DFT results

Crystal	Space group	Functional	Result
Nb4CoNi	I422	DFT-r2SCAN	C11 307 GPa; C12 174 GPa; C13 140 GPa; C33 340 GPa; C44 68.4 GPa; C66 32.6 GPa
copper(II) nitrate (Cu(NO3)2)	P-1	r²SCAN+rVV10	C44 9.8 GPa; C55 15.1 GPa; C66 29.2 GPa; C14 0.4 GPa; C15 1.7 GPa; C16 -1.3 GPa
ZrMn6Al6	Imm2	DFT-r2SCAN	C11 270 GPa; C12 25.2 GPa; C13 29.8 GPa; C22 222 GPa; C23 49.7 GPa; C33 195 GPa
SrLaPt2Ge4	Amm2	DFT-r2SCAN	C11 143 GPa; C12 60.3 GPa; C13 90.6 GPa; C22 132 GPa; C23 58.9 GPa; C33 150 GPa